LDA run on Al₂C₂Mo₃Ti [P3m1] finished: volume of the unit cell = 103.0 Å³, number of formula units Z = 1
r²SCAN+rVV10 run on C₁₁H₁₅NO₇S₂V [P1̄] finished: cell volume V (74 atoms) = 733.3 Å³, volume per atom = 9.910 Å³
r2SCAN run on CaCuN [P42/mmc] finished: unit cell volume = 90.84 Å³, number of atoms in the cell = 6
r2SCAN run on Sn2Ge5Si [R3m] finished: volume of the unit cell (hexagonal axes, 24 atoms) = 610.1 Å³
r2SCAN run on As₂CuY [P4/nmm] finished: cell volume V (8 atoms) = 149.8 Å³
PBEsol+D3 run on AuNaORb₂ [P4/mmm] finished: cell volume V (Z = 1) = 134.6 Å³
HSE06 run on double perovskite Ba₂CdO₆W [Fm3̄m] finished: cell volume (40 atoms) = 582.8 Å³
PET-OMAD-S (machine-learned potential) run on SiGeO4 [P21] finished: volume of the unit cell = 188.0 Å³, number of formula units Z = 2
PET-OMat-S (machine-learned potential) run on Fe₂MnNi [I4/mmm] finished: unit cell volume (Z = 2) = 90.63 Å³, volume per atom = 11.33 Å³
LAK run on orthorhombic MgGeN2 [Pna21] finished: unit-cell volume (16 atoms) = 192.4 Å³
PBEsol run on Al₂MgSe₄ [I4̄2m] finished: unit cell volume = 346.3 Å³, number of formula units Z = 2, volume per atom = 24.74 Å³
HSE06 run on Nb3Mo2 [Fmmm] finished: conventional cell volume = 334.2 Å³, number of formula units Z = 4
PBEsol run on Fe₄LaSc [F4̄3m] finished: unit cell volume = 356.9 Å³, number of atoms in the cell = 24
SevenNet-l3i5 (machine-learned potential) run on MoPtSe₄ [Cmmm] finished: unit cell volume = 273.6 Å³, number of atoms in the cell = 12
r2SCAN run on TaAuAl2 [P4/mmm] finished: volume of the conventional unit cell (4 atoms) = 64.08 Å³
r2SCAN run on AlMoRu₂ [Fm3̄m] finished: unit cell volume (Z = 4) = 224.8 Å³, volume per atom = 14.05 Å³
r2SCAN run on NaNiS₃U [Cmcm] finished: conventional cell volume = 499.4 Å³, number of formula units Z = 4
PBEsol run on BiBr₆Cs₃ [Fm3̄m] finished: cell volume = 1859 Å³, number of atoms in the cell = 40
r²SCAN+D3(BJ) run on MgO₂Sn [P4mm] finished: volume of the unit cell (Z = 1) = 68.90 Å³
r2SCAN run on Co₂Fe₂GeSnTi₂ [P4̄m2] finished: volume of the unit cell (8 atoms) = 105.0 Å³
r2SCAN run on 3R-AgAlO₂ finished: unit cell volume (hexagonal axes) = 131.9 Å³, number of formula units Z = 3
PET-OMAD-S (machine-learned potential) run on AuHgS [Cmcm] (remark: doubtful: it relaxed to a cell whose proportions differ from the given one's by over 8%) finished: unit cell volume = 283.5 Å³, number of formula units Z = 4, volume per atom = 23.62 Å³
r2SCAN run on Fe₅S₈V [Pm] finished: cell volume (Z = 1) = 217.0 Å³
r2SCAN run on BiNiSe₂ [P4/nmm] finished: cell volume V (Z = 2) = 195.8 Å³